With r2SCAN+rVV10, we obtain for VPt2Sb3 (space group R-3c) a magnetic moment per formula unit of 0.00 μB.

With DFT (PBEsol), we obtain for Sr2GaSiC6 (space group P-6m2, hexagonal) a magnetic moment of 0.00 μB per formula unit.

Calculations on Ba2AuBi (space group Fm-3m, cubic) with DFT (r2SCAN) yield a net magnetic moment of 0.00 μB per formula unit.

Calculations on UIrGa5 (space group P4/mmm) with DFT (r2SCAN) yield a magnetic moment of 0.00 μB per formula unit.